Within r²SCAN+rVV10, C18H14O4S3 (space group P21) is found to have a mean Bader basin volume (C) of 10.8 Å³, a mean Bader basin volume (H) of 6.3 Å³, a mean Bader basin volume (O) of 19.3 Å³ and a mean Bader basin volume (S) of 13.1 Å³.

Within r2SCAN, L10 NiCu is found to have an electrons per atom (filled shells, Ni 3d) of 8.9, a band centre from the Fermi level (filled shells, Ni 3d) of -1.52 eV, an electrons per atom (filled shells, Cu 3d) of 9.7 and a band centre from the Fermi level (filled shells, Cu 3d) of -3.02 eV.

Within r²SCAN+rVV10, TlHg2InBr4 (space group P1) is found to have a hole density of states mass of 1.3 m_e, an effective density of valence states at 300 K of 3.5e+19 per cm³ and a distance to the next valence band of 1.09 eV.

Within r2SCAN, VW2B4 (space group Immm) is found to have a plasma frequency of 4.73 eV, a rms Fermi velocity of 5.07 ×10⁵ m/s, a resistivity times mean free path of 12.1 ×10⁻¹⁶ Ω m², a lowest plasma frequency of 4.14 eV, a highest plasma frequency of 5.15 eV and a resistivity times mean free path along best axis of 10.6 ×10⁻¹⁶ Ω m².

Within HSE06, Cu3AgCl4 (space group I-42m) (-0.8% (001) biaxial strain) (remark: without LO-TO splitting) is found to have a top optical phonon of 226 cm-1.

In2GeSe (110) (space group I-42d) was studied in r²SCAN+rVV10, where its surface energy equals 0.59 J/m2.

In3Sn5 (space group Pmmm) was studied in r2SCAN, where its computed band gap with spin-orbit coupling equals 0.00 eV.

K2PbP4O12 (space group I-4) was studied in r2SCAN, where its static permittivity equals 9.6.

TaMn2S6 (space group C2/m) (spins ferromagnetic) was studied in MS-PBEl (remark: doubtful: it includes the strain energy of another functional's geometry), where its energy of formation equals -0.70 eV/atom.

Within r²SCAN+rVV10, Tl2NpS2Cl2 (space group C2/m) is found to have an energy above hull of 68 meV/atom, a cohesive energy of 4.05 eV/atom, a density of 6.28 g/cm³ and a formation energy with spin-orbit coupling of -1.368 eV/atom.

Within r²SCAN+SOC, L12 VIr3 (remark: doubtful: it includes the strain energy of another functional's geometry) is found to have an energy of formation of -0.53 eV/atom.

Within optB88-vdW, NbMoAl6 (space group P4/mmm) ([001] axis strained uniaxially by -1.5%) is found to have a volume of 15.5 Å³/atom.

CsTi2Cl7 (space group P21/m) (temp. 300 K) was studied in r²SCAN+U+rVV10, where its frequency below which heat is carried (50%) equals 33 cm-1 and its frequency below which heat is carried (90%) equals 289 cm-1.

CsNbBr6 (space group C2/c) was studied in r²SCAN+rVV10, where its quadrupole coupling size (Nb) equals 3.78 MHz and its highest NQR line (Nb) equals 0.599 MHz.

Within r2SCAN, Sr4RhZn3 (space group Pmm2) is found to have a reflectance (450 nm) of 50 %, a reflectance (550 nm) of 57 %, a reflectance (633 nm) of 57 % and a reflectance (650 nm) of 58 %.

stannite Cu2HgSiTe4 (space group I-42m) was studied in r²SCAN with spin–orbit coupling (remark: The undoped crystal's own electrons and holes change the coefficient by 10 μV/K or more up to 10¹⁸ per cm³ at 300 K, up to 10¹⁹ at 600 K and up to 10²⁰ at 900 K, and the second set's often at heavier doping and lower temperature too. Those values, of which some even have their sign reversed, hang on the gap, and on giving electrons and holes the same relaxation time. r2SCAN usually makes a gap too narrow. HSE06 gives these bands a gap of 0.65 eV), where its undoped conductivity over relaxation time (300 K) equals 0.073 ×10¹⁸ per Ω m s, its undoped conductivity over relaxation time (600 K) equals 0.90 ×10¹⁸ per Ω m s and its undoped conductivity over relaxation time (900 K) equals 2.7 ×10¹⁸ per Ω m s.